Simulation summary

1. Ca2Ga4Pt3Si (P-4m2): r2SCAN meta-GGA mean Bader effective charge QB of Ca 1.44 e, mean Bader effective charge QB of Pt -1.41 e, mean Bader effective charge QB of Ga 0.39 e, mean Bader effective charge QB of Si -0.20 e